{"compound": "In3 Pt2", "space_group": "P-3m1", "system": "(0001) face", "method": "r2SCAN", "E_surf [J m⁻²]": 1.03}